DFT results

Fe3Pd (P4/mmm) / r2SCAN meta-GGA / shortest Fe–Fe bond length 2.48 Å / first-neighbor distance r(Fe–Pd) 2.63 Å
Mg4ZnO5 (No. 12) / ensemble Monte Carlo (on r2SCAN's valleys corrected by HSE06) / peak drift velocity vp of electrons 2.41 10⁷ cm/s / electric field to reach 90% of the maximum electron drift velocity 560 kV/cm / longitudinal electron mobility (∥ E, Monte Carlo) 250 cm²/(V s) / average electron energy at 300 kV/cm 0.081 eV / average electron velocity over the first 50 nm at 300 kV/cm 1.60 10⁷ cm/s / electron drift velocity at 300 kV/cm 1.64 10⁷ cm/s
CuInTiS3 (No. 11) / r2SCAN shifted to the HSE06 gap / theoretical onset energy in excess of the band gap Eg 0.12 eV / direct optical absorption onset E_onset at 10 μm⁻¹ 1.36 eV / direct optical absorption coefficient α at λ = 589 nm 36 per μm / η_max of an ideal 0.5 μm thick solar cell (direct transitions only) 15.1 %
Cu6InGe (No. 123) / DFT (PBEsol) / enthalpy of formation 0.01 eV atom⁻¹